Calculated properties

La5Ru3 [P-1], 99Ru Mössbauer spectrum by r2SCAN => average Mössbauer isomer shift (IS) referenced to ruthenium metal 0.06 mm/s